antiperovskite Sr3GeO (Pnma) / r²SCAN+SOC / VB split-off energy: 0.14 eV / spin splitting ΔEVB: 0.00 meV / coefficient α of the SOC-induced valence-band spin splitting: 0.00 eV Å / CB spin splitting: 0.00 meV / coefficient α of the linear-in-k spin splitting in the conduction band: 0.00 eV Å
L12 AgCu3 (Pm-3m), on the lattice of PdCu3 / DFT-r2SCAN (remark: doubtful) / average Fermi velocity: 9.387 10⁵ m/s
ordered PbS0.625Se0.375 (Pmm2), neutral Se monovacancy (site 1 of 3), vs. pure elements, 32 atoms/cell / PET-OMat-S (machine-learned potential) / defect formation energy: 2.12 eV
Ta2TiN3 (P-62c) / r²SCAN-L / computed energy gap: 0.00 eV